## PtSiSb2 (P2_1/c)
r2SCAN+rVV10 results
total magnetic moment per formula unit: 0.00 μB

## maricite-type AgMnVO4
r2SCAN+U results
net moment: 0.00 μB/formula unit

## LiRh4In5 (Cmmm)
r2SCAN+rVV10 results
magnetic moment: 0.00 μB per formula unit

## NaIrCdH6 (F-43m)
r²SCAN results
net moment per formula unit: 0.00 μB

## Mn2Fe3Co2Ni3 (P4/mmm)
r²SCAN results
remark: another spin order may be lower
magnetic moment: 19.65 μB/formula unit

## MgBeSi2P4 (I-4)
HSE06 results
total magnetic moment per formula unit: 0.00 μB

## B2 CoFe
rev-vdW-DF2 results
net moment: 4.47 μB/formula unit

## Ba8AgP5 (P21/m)
r2SCAN+rVV10 results
net moment m per formula unit: 0.00 Bohr magnetons

## Nb2MoRh (P4_2/mmc)
PBE results
net magnetic moment: 0.00 μB/formula unit

## V3NbFe2 (P4/mmm)
LDA results
remark: another spin order may be lower
total magnetic moment: 1.00 μB per formula unit

## K3ZnPH2 (Cm)
r2SCANh results
magnetic moment: 0.00 μB/formula unit

## DyTaN2Se (P3m1)
r²SCAN results
remark: 4f moments left out
magnetic moment: 0.00 μB/formula unit